First-principles data

We ran r2SCAN meta-GGA on sodalite-type Li4Be3(PO4)3Cl (at 300 kelvin) and found that its frequency at which the normalised accumulated lattice thermal conductivity reaches 50% is 61 cm-1 and its frequency at which the normalised accumulated lattice thermal conductivity reaches 90% is 165 cm-1.